First-principles data

We ran HSE06 on TaNb2TiN4 in P3m1 and found that its DOS within ~0.2 eV of EF is 0.229 states/eV per atom.

We ran r²SCAN on BaInSn3 in Cmcm and found that its ρλ figure of merit along the worst transport axis is 145 ×10⁻¹⁶ Ω m².

We ran r²SCAN shifted to the HSE06 gap on LaYIrO6 in P-31c and found that its refractive index at 589 nm (E ⊥ c) is 2.92 and its nc(589 nm) is 2.89.

We ran r²SCAN shifted to the HSE06 gap + spin-orbit coupling on FrBiF6 in R-3 and found that its refractive index extrapolated to infinite wavelength is 1.55, its electronic contribution to the dielectric constant is 2.39, its real part of the complex refractive index at 589 nm is 1.57, its birefringence in the long-wavelength limit is 0.004, its birefringence Δn at 589 nm is 0.002 and its Abbe's number is 40.

We ran r²SCAN on BaRu4Si4 in P42/n and found that its EFG Vzz (Ba) is 15.2 ×10²¹ V/m², its asymmetry parameter η of the Ba EFG tensor is 0.00, its absolute value of eQV_zz/h at the barium nucleus is 86.6 MHz, its Ba NQR frequency ν_NQR (highest line) is 43.3 MHz, its EFG Vzz (Ru) is 2.37 ×10²¹ V/m² and its asymmetry parameter η of the Ru EFG tensor is 0.88.

When Hf3Mo3As2P in P-62m is calculated with r²SCAN, the absolute value of eQV_zz/h at the molybdenum nucleus is 1.90 MHz, the Mo NQR frequency ν_NQR (highest line) is 0.546 MHz, the EFG Vzz (As) is -4.58 ×10²¹ V/m², the asymmetry parameter η of the As EFG tensor is 0.00, the absolute value of eQV_zz/h at the arsenic nucleus is 34.5 MHz and the As NQR frequency ν_NQR (highest line) is 17.2 MHz.

We ran r²SCAN+U on SrLaFeRuO6 in Pc and found that its me* at 6° from a is 1.9 mₑ, its electron effective mass at 6° from c* is 7.2 mₑ and its b-axis electron effective mass is 24 mₑ.

We ran r²SCAN+rVV10 with HSE06 band edges on P-4m2 Ga2AsP(100) [zincblende (110)] on Fm-3m CaS(100) and found that its valence-band offset (Ga2AsP minus CaS) is 1.10 eV and its conduction-band offset (Ga2AsP minus CaS) is -0.54 eV.

We ran r²SCAN+rVV10 on Sr2AlGeAs in P21/m and found that its bulk modulus B is 37 GPa.

We ran r²SCAN on the (0 1 0) facet of Mg2NbN3 in Cmc21 and found that its specific surface energy is 1.70 J/m².

We ran r²SCAN on ScCoCuSi2 in I-4m2 and found that its perceptual lightness L* is 73, its a* (CIELAB colour) is 6, its color parameter b* is 2 and its chroma in the CIE L*a*b* colour space is 7.

We ran r²SCAN+rVV10 on I4/m Ga2Te5(100) on I-42d AgGaSe2(101) and found that its separation work is 0.414 J/m², its minimum interfacial distance is 2.74 Å and its interface dipole potential is -0.170 eV.

When Ca5Mg3Cl16 in Cm is calculated with r²SCAN+rVV10, the calculated VBM–CBM gap is 5.86 eV.

When K6U5O15(AsO4)2 in P21/c is calculated with r²SCAN, the E_hull is 0.0 meV/atom, the E_coh is 5.62 eV/atom, the theoretical density is 5.34 g/cm3 and the ΔHf (incl. SOC) is -2.768 eV/atom.

We ran r²SCAN+rVV10 with HSE06 band edges on a NdCd(100)/BaO(100) Schottky contact (remark: this method failed a lab check: a barrier's change between two metals on one substrate; 4f levels left out) and found that its Schottky barrier height for electrons is 0.0398 eV and its Schottky barrier height for holes is 3.19 eV.

When CuAgZn in C2/m is calculated with r²SCAN, the g(EF) is 0.27 per eV per atom.